Computed values

Formula  Symmetry  Method  Remark  Result  experiment
C₇H₈MnN₄O₃  P1̄  r²SCAN+rVV10  -  convex hull distance ΔE_hull 212 meV/atom; E_coh 4.88 eV per atom; crystal density 1.95 g/cm³  -
AgMnAuO4  Imma  r²SCAN+U  -  convex hull distance ΔE_hull 112 meV/atom; crystal density 7.97 g/cm³; SOC-corrected formation energy -0.856 eV per atom  -
O₆SbSmSr₂  P2₁/c  DFT (r2SCAN)  4f levels left out  convex hull distance ΔE_hull 0.0 meV/atom; crystal density 6.21 g/cm³; SOC-corrected formation energy -2.881 eV per atom  O6SbSmSr2 (tetragonal): density 6.26 g/cm³
CoO₆RhY₂  P2₁/c  r²SCAN+U  -  convex hull distance ΔE_hull 24 meV/atom; crystal density 6.67 g/cm³  -
Rb3Ni2PaO6  C2/m  r²SCAN+U  -  convex hull distance ΔE_hull 130 meV/atom; crystal density 6.52 g/cm³; SOC-corrected formation energy -2.090 eV per atom  -
In₃Na₃O₈Pd  R3̄m  DFT (r2SCAN)  -  convex hull distance ΔE_hull 0.0 meV/atom; E_coh 4.11 eV per atom; crystal density 5.59 g/cm³  -
CsCuNpS₃  Cmcm  r²SCAN+rVV10  -  convex hull distance ΔE_hull 0.0 meV/atom; E_coh 4.73 eV per atom; crystal density 5.67 g/cm³; SOC-corrected formation energy -1.542 eV per atom  -
H₆Na₂Pd  Fm3̄m  DFT (r2SCAN)  -  convex hull distance ΔE_hull 0.0 meV/atom; E_coh 2.50 eV per atom; crystal density 2.74 g/cm³  -
C₁₄H₁₄Br₂O₂Se  P1̄  r²SCAN+rVV10  -  convex hull distance ΔE_hull 213 meV/atom; E_coh 4.72 eV per atom; crystal density 2.06 g/cm³  -
AlBeF₅  C2/c  DFT (r2SCAN)  -  convex hull distance ΔE_hull 5 meV/atom; E_coh 5.39 eV per atom; crystal density 2.91 g/cm³  -
F₄K₂O₂W  C2/m  DFT (r2SCAN)  -  convex hull distance ΔE_hull 119 meV/atom; E_coh 4.85 eV per atom; crystal density 4.52 g/cm³; SOC-corrected formation energy -2.744 eV per atom  -
BiLiNa₄O₅  C2/m  DFT (r2SCAN)  -  convex hull distance ΔE_hull 20 meV/atom; E_coh 3.59 eV per atom; crystal density 4.53 g/cm³; SOC-corrected formation energy -1.519 eV per atom  -
B₃Ge  Imma  DFT (r2SCAN)  -  convex hull distance ΔE_hull 0.0 meV/atom; E_coh 5.63 eV per atom; crystal density 4.10 g/cm³  -
BiCaO₆SrY  P4̄n2  DFT (r2SCAN)  -  convex hull distance ΔE_hull 70 meV/atom; E_coh 5.33 eV per atom; crystal density 5.96 g/cm³; SOC-corrected formation energy -2.549 eV per atom  -
Rb₂S₂Te  Cmc2₁  r²SCAN+rVV10  -  convex hull distance ΔE_hull 0.0 meV/atom; E_coh 3.06 eV per atom; crystal density 3.80 g/cm³; SOC-corrected formation energy -0.994 eV per atom  -
Tl2CuNbS4  Fddd  r²SCAN+rVV10  -  convex hull distance ΔE_hull 7 meV/atom; E_coh 4.24 eV per atom; crystal density 5.68 g/cm³; SOC-corrected formation energy -0.706 eV per atom  -
RbY2InSe4  P-6m2  r²SCAN+rVV10  -  convex hull distance ΔE_hull 20 meV/atom; E_coh 4.64 eV per atom; crystal density 4.95 g/cm³  -
Ge₂O₆V  P2₁/c  r²SCAN+U  -  convex hull distance ΔE_hull 95 meV/atom; crystal density 4.34 g/cm³  -
Na2MgZnSb2  Ibam  r²SCAN+rVV10  -  convex hull distance ΔE_hull 9 meV/atom; E_coh 2.41 eV per atom; crystal density 4.13 g/cm³; SOC-corrected formation energy -0.513 eV per atom  -
Cl₆FeLiRb₂  Fm3̄m  r²SCAN+U  -  convex hull distance ΔE_hull 0.0 meV/atom; crystal density 3.01 g/cm³  -
F₄MoO₂Tl₂  Ama2  DFT (r2SCAN)  -  convex hull distance ΔE_hull 0.0 meV/atom; E_coh 4.38 eV per atom; crystal density 6.72 g/cm³; SOC-corrected formation energy -2.229 eV per atom  -
C₁₂H₁₅ClN₄O₈  P1̄  r²SCAN+rVV10  -  convex hull distance ΔE_hull 480 meV/atom; E_coh 4.50 eV per atom; crystal density 1.76 g/cm³  -
CaAgScS3  Cmcm  DFT (r2SCAN)  -  convex hull distance ΔE_hull 125 meV/atom; E_coh 4.62 eV per atom; crystal density 3.92 g/cm³  -
Cr₃Li₂NbO₈  P6₃mc  r²SCAN+U  -  convex hull distance ΔE_hull 4 meV/atom; crystal density 4.59 g/cm³  -
PbSe2  C2/m  r²SCAN+rVV10  -  convex hull distance ΔE_hull 98 meV/atom; E_coh 3.18 eV per atom; crystal density 6.74 g/cm³; SOC-corrected formation energy -0.282 eV per atom  -
Cl₆Ga₂Pb  C2/c  r²SCAN+rVV10  -  convex hull distance ΔE_hull 87 meV/atom; E_coh 3.13 eV per atom; crystal density 3.57 g/cm³; SOC-corrected formation energy -1.209 eV per atom  -
C₄H₁₂Cl₄S₂Sn  P2₁/c  r²SCAN+rVV10  -  convex hull distance ΔE_hull 0.0 meV/atom; E_coh 3.65 eV per atom; crystal density 2.11 g/cm³; SOC-corrected formation energy -0.439 eV per atom  -
K₂O₁₄Pu₃Te₂  P1̄  r²SCAN+U  -  convex hull distance ΔE_hull 75 meV/atom; crystal density 6.04 g/cm³  -
Ca₂Cl₆Pb  P3̄1m  r²SCAN+rVV10  -  convex hull distance ΔE_hull 36 meV/atom; E_coh 4.04 eV per atom; crystal density 3.21 g/cm³; SOC-corrected formation energy -2.288 eV per atom  -
Cs2CdBr3Cl  Immm  r²SCAN+rVV10  -  convex hull distance ΔE_hull 6 meV/atom; E_coh 2.98 eV per atom; crystal density 4.26 g/cm³  -
NaNbO₃  Pnma  DFT (r2SCAN)  -  convex hull distance ΔE_hull 7 meV/atom; E_coh 5.94 eV per atom; crystal density 4.65 g/cm³  NaNbO3 (lueshite, Pbcm): density 4.575 g/cm³ (X-ray density)
NaMg4P3  R-3m  DFT (r2SCAN)  -  convex hull distance ΔE_hull 35 meV/atom; E_coh 3.03 eV per atom; crystal density 2.07 g/cm³  -